First-principles data

[r2SCAN] La2Ag in I4/mmm: absorption cross section per particle volume (C_abs/V) for a small sphere immersed in water, 400 to 700 nm = 22 μm²/μm³, absorption cross section per particle volume (C_abs/V) for a small sphere immersed in water, 700 to 1350 nm = 4.9 μm²/μm³
[r2SCAN] hexagonal As2CaPd2Sc in P63/mmc, No. 194: absorption cross section per particle volume (C_abs/V) for a small sphere immersed in water, 400 to 700 nm = 13 μm²/μm³, absorption cross section per particle volume (C_abs/V) for a small sphere immersed in water, 700 to 1350 nm = 9.0 μm²/μm³
[r2SCAN] orthorhombic AuCu6Ge2 in Immm, No. 71: absorption cross section per particle volume (C_abs/V) for a small sphere immersed in water, 400 to 700 nm = 16 μm²/μm³, absorption cross section per particle volume (C_abs/V) for a small sphere immersed in water, 700 to 1350 nm = 3.9 μm²/μm³
[r2SCAN] Zr2Cu3Ga in Fmmm: absorption cross section per particle volume (C_abs/V) for a small sphere immersed in water, 400 to 700 nm = 16 μm²/μm³, absorption cross section per particle volume (C_abs/V) for a small sphere immersed in water, 700 to 1350 nm = 5.5 μm²/μm³
[r2SCAN] orthorhombic Ag8Ca3Ga3 in Immm, No. 71: absorption cross section per particle volume (C_abs/V) for a small sphere immersed in water, 400 to 700 nm = 23 μm²/μm³, absorption cross section per particle volume (C_abs/V) for a small sphere immersed in water, 700 to 1350 nm = 3.0 μm²/μm³
[r2SCAN] monoclinic LuS4Y3 in C2/m, No. 12: absorption cross section per particle volume (C_abs/V) for a small sphere immersed in water, 400 to 700 nm = 69 μm²/μm³, absorption cross section per particle volume (C_abs/V) for a small sphere immersed in water, 700 to 1350 nm = 2.0 μm²/μm³
[r²SCAN+rVV10] monoclinic RhSe6Ta2 in C2/m, No. 12: absorption cross section per particle volume (C_abs/V) for a small sphere immersed in water, 400 to 700 nm = 9.9 μm²/μm³, absorption cross section per particle volume (C_abs/V) for a small sphere immersed in water, 700 to 1350 nm = 5.5 μm²/μm³
[r2SCAN] tetragonal AgPPd5 in P4/mmm, No. 123: absorption cross section per particle volume (C_abs/V) for a small sphere immersed in water, 400 to 700 nm = 18 μm²/μm³, absorption cross section per particle volume (C_abs/V) for a small sphere immersed in water, 700 to 1350 nm = 5.1 μm²/μm³
[r2SCAN] tetragonal BaCa2PdSr in P4/mmm, No. 123: absorption cross section per particle volume (C_abs/V) for a small sphere immersed in water, 400 to 700 nm = 50 μm²/μm³, absorption cross section per particle volume (C_abs/V) for a small sphere immersed in water, 700 to 1350 nm = 7.4 μm²/μm³
[r2SCAN] monoclinic Hf2N3Ti2 in C2/m, No. 12: absorption cross section per particle volume (C_abs/V) for a small sphere immersed in water, 400 to 700 nm = 15 μm²/μm³, absorption cross section per particle volume (C_abs/V) for a small sphere immersed in water, 700 to 1350 nm = 6.4 μm²/μm³
[r2SCAN] orthorhombic Ca2InSn5 in Pbam, No. 55: absorption cross section per particle volume (C_abs/V) for a small sphere immersed in water, 400 to 700 nm = 8.9 μm²/μm³, absorption cross section per particle volume (C_abs/V) for a small sphere immersed in water, 700 to 1350 nm = 1.9 μm²/μm³
[r2SCAN] monoclinic Cu5Sn in C2/m, No. 12: absorption cross section per particle volume (C_abs/V) for a small sphere immersed in water, 400 to 700 nm = 21 μm²/μm³, absorption cross section per particle volume (C_abs/V) for a small sphere immersed in water, 700 to 1350 nm = 2.3 μm²/μm³
[r2SCAN] orthorhombic Ca2Sn3Zn2 in Cmcm, No. 63: absorption cross section per particle volume (C_abs/V) for a small sphere immersed in water, 400 to 700 nm = 13 μm²/μm³, absorption cross section per particle volume (C_abs/V) for a small sphere immersed in water, 700 to 1350 nm = 4.6 μm²/μm³
[r2SCAN] TiPdPtGa in I-4m2: absorption cross section per particle volume (C_abs/V) for a small sphere immersed in water, 400 to 700 nm = 12 μm²/μm³, absorption cross section per particle volume (C_abs/V) for a small sphere immersed in water, 700 to 1350 nm = 4.2 μm²/μm³
[r2SCAN] orthorhombic Bi2InS4 in Pbam, No. 55: absorption cross section per particle volume (C_abs/V) for a small sphere immersed in water, 400 to 700 nm = 6.0 μm²/μm³, absorption cross section per particle volume (C_abs/V) for a small sphere immersed in water, 700 to 1350 nm = 6.2 μm²/μm³
[r2SCAN] orthorhombic GaRh3Y3 in Cmcm, No. 63: absorption cross section per particle volume (C_abs/V) for a small sphere immersed in water, 400 to 700 nm = 16 μm²/μm³, absorption cross section per particle volume (C_abs/V) for a small sphere immersed in water, 700 to 1350 nm = 5.6 μm²/μm³
[r2SCAN] UFe2Si2 in I4/mmm: absorption cross section per particle volume (C_abs/V) for a small sphere immersed in water, 400 to 700 nm = 17 μm²/μm³, absorption cross section per particle volume (C_abs/V) for a small sphere immersed in water, 700 to 1350 nm = 5.9 μm²/μm³
[r2SCAN] tetragonal Fe2ScSi2 in I4/mmm, No. 139: absorption cross section per particle volume (C_abs/V) for a small sphere immersed in water, 400 to 700 nm = 17 μm²/μm³, absorption cross section per particle volume (C_abs/V) for a small sphere immersed in water, 700 to 1350 nm = 6.2 μm²/μm³
[r2SCAN] tetragonal Au3In4MgSr2 in P-4m2, No. 115: absorption cross section per particle volume (C_abs/V) for a small sphere immersed in water, 400 to 700 nm = 26 μm²/μm³, absorption cross section per particle volume (C_abs/V) for a small sphere immersed in water, 700 to 1350 nm = 6.4 μm²/μm³
[r2SCAN] tetragonal Ge4IrLa2Rh3 in P-4m2, No. 115: absorption cross section per particle volume (C_abs/V) for a small sphere immersed in water, 400 to 700 nm = 19 μm²/μm³, absorption cross section per particle volume (C_abs/V) for a small sphere immersed in water, 700 to 1350 nm = 6.3 μm²/μm³
[r2SCAN] cubic Mg4Pd7Si6 in Im-3m, No. 229: absorption cross section per particle volume (C_abs/V) for a small sphere immersed in water, 400 to 700 nm = 15 μm²/μm³, absorption cross section per particle volume (C_abs/V) for a small sphere immersed in water, 700 to 1350 nm = 3.0 μm²/μm³
[r²SCAN+rVV10] orthorhombic AsBiSSn in Pmm2, No. 25: absorption cross section per particle volume (C_abs/V) for a small sphere immersed in water, 400 to 700 nm = 9.5 μm²/μm³, absorption cross section per particle volume (C_abs/V) for a small sphere immersed in water, 700 to 1350 nm = 2.3 μm²/μm³
[r2SCAN] orthorhombic Ag6AuZn in Amm2, No. 38: absorption cross section per particle volume (C_abs/V) for a small sphere immersed in water, 400 to 700 nm = 32 μm²/μm³, absorption cross section per particle volume (C_abs/V) for a small sphere immersed in water, 700 to 1350 nm = 1.4 μm²/μm³
[r²SCAN+rVV10] Ba3Sn2Bi2 in C2/m: absorption cross section per particle volume (C_abs/V) for a small sphere immersed in water, 400 to 700 nm = 16 μm²/μm³, absorption cross section per particle volume (C_abs/V) for a small sphere immersed in water, 700 to 1350 nm = 6.9 μm²/μm³
[r2SCAN] tetragonal La2P3Rh4Sc in P-4m2, No. 115: absorption cross section per particle volume (C_abs/V) for a small sphere immersed in water, 400 to 700 nm = 10 μm²/μm³, absorption cross section per particle volume (C_abs/V) for a small sphere immersed in water, 700 to 1350 nm = 5.3 μm²/μm³
[r2SCAN] Ti8Cu3Ag in P4/mmm: absorption cross section per particle volume (C_abs/V) for a small sphere immersed in water, 400 to 700 nm = 15 μm²/μm³, absorption cross section per particle volume (C_abs/V) for a small sphere immersed in water, 700 to 1350 nm = 3.9 μm²/μm³
[r2SCAN] rhombohedral CFLa2 in R3m, No. 160: absorption cross section per particle volume (C_abs/V) for a small sphere immersed in water, 400 to 700 nm = 12 μm²/μm³, absorption cross section per particle volume (C_abs/V) for a small sphere immersed in water, 700 to 1350 nm = 11 μm²/μm³
[r2SCAN] tetragonal Ge2PdRuY in I-4m2, No. 119: absorption cross section per particle volume (C_abs/V) for a small sphere immersed in water, 400 to 700 nm = 19 μm²/μm³, absorption cross section per particle volume (C_abs/V) for a small sphere immersed in water, 700 to 1350 nm = 5.4 μm²/μm³
[r²SCAN+rVV10] tetragonal BiIn2Sn in P4/mmm, No. 123: absorption cross section per particle volume (C_abs/V) for a small sphere immersed in water, 400 to 700 nm = 6.2 μm²/μm³, absorption cross section per particle volume (C_abs/V) for a small sphere immersed in water, 700 to 1350 nm = 2.0 μm²/μm³
[r²SCAN+rVV10] orthorhombic Br5C2La4 in Immm, No. 71: absorption cross section per particle volume (C_abs/V) for a small sphere immersed in water, 400 to 700 nm = 15 μm²/μm³, absorption cross section per particle volume (C_abs/V) for a small sphere immersed in water, 700 to 1350 nm = 4.4 μm²/μm³
[r²SCAN+rVV10] trigonal MnSTe in P3m1, No. 156: absorption cross section per particle volume (C_abs/V) for a small sphere immersed in water, 400 to 700 nm = 18 μm²/μm³, absorption cross section per particle volume (C_abs/V) for a small sphere immersed in water, 700 to 1350 nm = 6.9 μm²/μm³
[r2SCAN] monoclinic Au2Mg3Y2 in C2/m, No. 12: absorption cross section per particle volume (C_abs/V) for a small sphere immersed in water, 400 to 700 nm = 25 μm²/μm³, absorption cross section per particle volume (C_abs/V) for a small sphere immersed in water, 700 to 1350 nm = 5.3 μm²/μm³